First-principles data

crystal; symmetry; functional; remark; energy of formation [eV/atom]
triclinic MgCdSeS; P1; r2SCAN+rVV10; -; -1.13
tetragonal LiSc2CSn; P4/mmm; LAK; -; -0.46
hexagonal ZnHgSb; P63mc; PBEsol+D3(BJ); doubtful: it includes the strain energy of another functional's geometry; 0.18
cubic BeIn6F8; F-43m; r2SCAN+rVV10; -; -2.15
Y2Pd3GaGe4; P-4m2; r²SCAN; -; -0.73
orthorhombic FrMnAlF6; Imma; r2SCAN+U; -; -3.45
tetragonal VNiPt14; P4/mmm; r²SCAN; -; -0.17
monoclinic Ba2AgP2; C2/m; r2SCAN+rVV10; -; -0.98
MgAgZn2; P4mm; r²SCAN; -; -0.07
monoclinic PbFeO4; P2/c; r2SCAN+U; -; -1.12
rhombohedral CdInSbTe; R3m; r2SCAN+rVV10; -; -0.34
NaAsS2; C2/c; r²SCAN; -; -0.72
La2InGe; P4/mmm; PET-MAD-S 1.6 (machine-learned potential); -; -0.72
trigonal V5S4Se6; P3m1; PET-OMat-S (machine-learned potential); doubtful: it includes the strain energy of another functional's geometry; -0.75
TaNbAu8; P4/m; r²SCAN; -; -0.01
orthorhombic Tl2CuBrCl3; Immm; r2SCAN+rVV10; -; -0.94
tetragonal ScRu2In; P4/mmm; r²SCAN; -; -0.35
monoclinic C14H16MnN2O6; P21/c; r2SCAN+rVV10; -; -0.45
melilite-type Sr2CdGe2OS6; -; revPBE; -; -1.18
monoclinic Nb7Ga3; C2/m; r²SCAN; -; -0.26
triclinic C17H12F4O; P-1; r2SCAN+rVV10; -; -0.24
rhombohedral PbSnTe2; R-3m; PET-OMAD-S (machine-learned potential); -; -0.33
orthorhombic Sc2LiAgTe4; Ima2; r²SCAN; -; -1.14
monoclinic Pd2AuSn4; C2/m; r²SCAN; -; -0.28